First-principles data

CaPb2TeO6 (C2/m, no. 12) / DFT-PBEsol / formation energy -1.62 eV/atom
W2(HPO4)3(PO4) (P1, no. 1) / r2SCAN+U / Curie temperature 9.8 K / mean field temperature 15 K / Curie Weiss temperature 15 K / magnon bandwidth 11 meV / spin wave stiffness 20 meV Å² / exchange stiffness 0.08 pJ/m
KBeSb (P-6m2) / HSEsol / computed smallest direct gap 1.719 eV / hole mass (harmonic mean over directions) 0.301 m_e
C12H13NO (P21) / r2SCAN+rVV10 / elastic constant (C46) 0.2 GPa
Y2Sc2CSb2 (I4/mmm) / DFT-r2SCAN / field gradient Vzz (Y) -8.86 ×10²¹ V/m² / field gradient's asymmetry (Y) 0.00 / field gradient Vzz (Sc) -11.6 ×10²¹ V/m² / field gradient's asymmetry (Sc) 0.14 / quadrupole coupling size (Sc) 61.7 MHz / highest NQR line (Sc) 13.2 MHz
CsK2Sc(PO4)2 (P-3m1) / DFT-r2SCAN / mean Bader basin volume (Cs) 31.6 Å³ / mean Bader basin volume (K) 18.1 Å³ / mean Bader basin volume (Sc) 8.3 Å³ / mean Bader basin volume (P) 2.7 Å³ / mean Bader basin volume (O) 15.6 Å³
Sc4GeS2 (Cmcm, no. 63), isolated Ga solute atom / DFT-r2SCAN (remark: it replaces Ge; with a chemical potential of -2.45 eV for the replaced atom) / heat of solution from its element -1.67 eV
NiPtCuSn (F-43m) / DFT-r2SCAN / reflectance (450 nm) 40 % / reflectance (550 nm) 50 % / reflectance (633 nm) 48 % / reflectance (650 nm) 49 %
BaMgSe2 (Pnma) / r2SCAN+rVV10 shifted to the HSE06 gap / refractive index at long wavelengths 2.29 / electronic permittivity 5.26 / refractive index at 589 nm 2.41 / birefringence at long wavelengths 0.029 / birefringence at 589 nm 0.042 / onset of direct absorption at 1 per μm 3.39 eV
ZrTaO4(11-1) slab (P21/c, no. 14) / r2SCAN+rVV10 / surface energy 1.10 J/m2
Zr4VO3N2 (R-3m, no. 166) / MS-B86bl (remark: doubtful: it includes the strain energy of another functional's geometry) / formation energy -1.94 eV/atom
C12H8N2O4Pd (P21/c, no. 14) / DFT-HSE06 / computed band gap 3.53 eV
C2HgN2O2 (C2/m) / rev-vdW-DF2 / mean electron effective mass 2.26 m_e
AcRuOsSi2 (I-4m2) / DFT-r2SCAN / states at Fermi level with spin-orbit coupling 0.33 per eV per atom
BaIrSbO6 (P312, no. 149), Ir-193 Moessbauer spectrometry / DFT-r2SCAN / isomer shift against Ir metal (Ir) -0.07 mm/s
C12H11NO2S2 (P-1, no. 2) / r2SCAN+rVV10 / field gradient Vzz (N) 6.57 ×10²¹ V/m² / field gradient's asymmetry (N) 0.99 / quadrupole coupling size (N) 3.24 MHz / highest NQR line (N) 3.24 MHz